Computed values

formula	space group	method	remark	result
NiBa<sub>2</sub>O<sub>4</sub>	Fd-3m	DFT-PBEsol	-	cell volume 971.6 Å³; number of atoms in the cell 56
RbCdCl2Br	P4/mmm	PET-OMAD-S+D3(BJ) (machine-learned potential)	-	cell volume V 141.3 Å³; number of atoms in the cell 5
Pd<sub>6</sub>AlBBi	P-6	SevenNet-l3i5 (machine-learned potential)	-	unit cell volume (9 atoms) 137.3 Å³
Sr<sub>4</sub>Sb<sub>6</sub>O<sub>19</sub>	I23	DFT (r2SCAN)	-	volume of the conventional unit cell (58 atoms) 825.9 Å³
Au<sub>3</sub>Pd<sub>2</sub>Sr	P6/mmm	DFT (r2SCAN)	-	unit cell volume 120.8 Å³; number of formula units Z 1
PbRuBa<sub>2</sub>O<sub>6</sub>	P4/mmm	SevenNet-l3i5 (machine-learned potential)	-	cell volume (10 atoms) 150.9 Å³; volume per atom 15.09 Å³
Al<sub>2</sub>MgSeS<sub>2</sub>Te	P1	SevenNet-0 (machine-learned potential)	-	volume of the conventional unit cell (7 atoms) 178.3 Å³
Sn<sub>3</sub>NaCs<sub>2</sub>Sb<sub>3</sub>	P3m1	r²SCAN+rVV10	-	unit cell volume 338.2 Å³; number of atoms in the cell 9
Zn<sub>3</sub>AgY<sub>2</sub>	Fmmm	DFT (r2SCAN)	-	cell volume V (Z = 8) 983.5 Å³
Cs3Sr2Br7	I4/mmm	DFT (r2SCAN)	-	cell volume V (Z = 2) 1059 Å³; volume per atom 44.13 Å³
ZrTe	P-6m2	hybrid DFT (HSE06)	-	conventional cell volume 47.46 Å³; number of formula units Z 1
MnFe<sub>3</sub>B<sub>2</sub>	Fmm2	BEEF-vdW	doubtful	cell volume V (24 atoms) 217.5 Å³